Calculations on BaBi3KMn2 [I4/mmm, #139] with r2SCAN yield a unit cell volume of 906.4 Å³ and a number of formula units Z of 4. Calculations on Cu2O4P [P-1, #2] with r2SCAN yield a unit cell volume (28 atoms) of 325.6 Å³. With PBE, we obtain for AlCe2Co3 [R-3m, #166] a unit cell volume (hexagonal axes, Z = 3) of 287.3 Å³. With PBEsol, we obtain for Ge5SSe2Te2 [Imm2, #44] a unit cell volume of 464.0 Å³, a number of formula units Z of 2 and a volume per atom of 23.20 Å³.